When triclinic BaSc₂S₄O₁₂ (P1̄, #2) (using the BaSc₂Se₄O₁₂ cell parameters) is calculated with HSE06 hybrid DFT, the mean distance to the nearest neighbour is 1.652 Å and the mean distance from the S site to its 3 nearest neighbours is 1.527 Å. When monoclinic AlInBi₄Se₈ (P2/m, #10) (+2% strain along the [100] axis, no transverse cell relaxation) is calculated with r2SCAN meta-GGA, the mean distance to the nearest neighbour is 2.715 Å, the shortest distance from In to its first shell of neighbours is 2.755 Å and the longest distance from In to its first shell of neighbours is 2.849 Å. When trigonal AgScMnCl₆ (P312, #149) (using the KScMnCl₆ cell parameters) is calculated with HSE06 hybrid DFT, the mean distance to the nearest neighbour is 2.595 Å and the mean distance from the Ag site to its 6 nearest neighbours is 3.130 Å. When tetragonal Ta₂FeCu (P4/mmm, #123) (using the Hf₂FeCu cell parameters) is calculated with r2SCAN meta-GGA, the mean distance to the nearest neighbour is 2.729 Å and the mean distance from the Ta site to its 14 nearest neighbours is 2.931 Å. When tetragonal In₂SbBi(110) (I4̄2d, #122) (film 9.4 angstroms in thickness) is calculated with r2SCAN meta-GGA, the mean distance to the nearest neighbour is 2.856 Å, the distance between the film's outermost nuclei is 7.739 Å and the shortest distance between two atoms is 2.827 Å. We ran DFT (PBEsol) on cubic MnRhCoSi (F4̄3m, #216) (ε_biax = -3% in the (001) plane, all other strains zero) and found that its mean distance to the nearest neighbour is 2.445 Å, its shortest distance from Si to its first shell of neighbours is 2.445 Å and its longest distance from Si to its first shell of neighbours is 2.445 Å. When tetragonal LaY₂Cu(110) (P4/mmm, #123) (film 7.4 angstroms in thickness) is calculated with r2SCAN meta-GGA, the mean distance to the nearest neighbour is 2.999 Å, the distance between the film's outermost nuclei is 4.877 Å and the shortest distance between two atoms is 2.840 Å. We ran DFT (PBEsol) on the (010) surface of ZrPdSn (Pnma) (6.8 Å film) and found that its mean distance to the nearest neighbour is 2.742 Å, its distance between the film's outermost nuclei is 5.009 Å and its shortest distance between two atoms is 2.611 Å. We ran HSE06 hybrid DFT on trigonal Al₄AsSb₃(112̄0) (P3m1, #156) (film 10.6 angstroms in thickness) and found that its mean distance to the nearest neighbour is 2.566 Å, its distance between the film's outermost nuclei is 9.190 Å and its shortest distance between two atoms is 2.393 Å. We ran r2SCAN meta-GGA on trigonal InAlPSb (P3m1, #156) (using the InGaPSb cell parameters) and found that its mean distance to the nearest neighbour is 2.489 Å and its mean distance from the Al site to its 4 nearest neighbours is 2.567 Å. When triclinic Mg₂MnTeO₆ (P1, #1) (120-degree spiral spin configuration) is calculated with DFT (PBEsol), the mean distance to the nearest neighbour is 1.985 Å. When monoclinic TlRbBi₂S₄ (C2, #5) (using the CsRbBi₂S₄ cell parameters) is calculated with HSE06 hybrid DFT, the mean distance to the nearest neighbour is 2.763 Å and the mean distance from the Tl site to its 6 nearest neighbours is 3.488 Å.